First-principles data

HSEsol predicts that Ag7CuMg16Al8Te32 (I-42m, No. 121) has a total magnetic moment of 0.00 μB/formula unit.